* monoclinic Pd2Au8Zn (#12): r2SCAN meta-GGA ρ × λ (worst axis) 11.1 ×10⁻¹⁶ Ω m²
* Lu2Ir3Si5 (Ibam): r2SCAN meta-GGA elastic modulus c44 86.8 GPa, elastic modulus c55 35.5 GPa, elastic modulus c66 85.5 GPa
* tetragonal SrPdGe3 (#107): PET-OMat-S (machine-learned potential) V/N 21.3 Å³/atom
* orthorhombic V3Mn6Al2Ga (#71): r2SCAN meta-GGA (remark: doubtful) V/N 13.9 Å³/atom
* rhombohedral Ti4Co3Pd (#166): r2SCAN meta-GGA saturation magnetic polarisation Js 0.23 T, spin polarization P at the Fermi energy -10 %
* orthorhombic Ta2Ni3B2 (#65): r2SCAN meta-GGA calculated band-gap energy (incl. SOC) 0.00 eV
* triclinic WTiZrSnS8 (#2): GFN1-xTB (tight binding) min. optical phonon freq. at Γ (imag. as negative) -77.20 cm⁻¹
* tetragonal Y2W (#139): r2SCAN meta-GGA crystal density 7.535 g/cm³, average nearest-neighbour interatomic distance 3.009 Å, unit-cell edge length a 3.401 Å, length of lattice vector c 13.78 Å, average of the 14 shortest interatomic distances from the Y site 3.594 Å
* CdSnAsP (Cc): r2SCAN+rVV10 elastic modulus c46 -0.1 GPa
* triclinic Sn2GeTe4 (#2), Kr_i[0] defect, 35-atom cell, from the pure elements: r2SCAN+rVV10+SOC (remark: doubtful: it includes the strain energy of another functional's geometry) ΔEf 2.16 eV
* pyrochlore Y2Nb2O7, double counting: following, bands: pbesol, kelvin: 600: PBEsol+DMFT at 600 K smaller of the magnetic-ion shares of the valence and conduction band edge states in DMFT, taken as 0 when no gap exists or a wide band sets it 0.00 %
* orthorhombic VCrPt4 (#47): DFT-LDA magnetic moment per atom 0.12 Bohr magnetons per atom
* cubic ScCu4Ga (#216): r2SCAN meta-GGA calculated energy gap 0.00 eV
* tetragonal V8Cr (#139): r2SCAN meta-GGA magnetic moment per atom 0.00 Bohr magnetons per atom
* Ra2NiPoO6 (R-3m): r2SCAN+U EFG tensor eigenvalue Vzz for Ni 0.73 ×10²¹ V/m², quadrupole asymmetry parameter for nickel 0.13, absolute value of the nuclear quadrupole coupling constant of nickel 2.87 MHz, highest nuclear quadrupole resonance frequency of nickel 1.44 MHz
* tetragonal Ba4IrAu (#140): r2SCAN meta-GGA N(EF) with SOC 0.51 per eV per atom